Calculations on AuCaO<sub>2</sub> (C2/m) with r2SCAN yield a net magnetic moment μ of 0.00 μB/atom.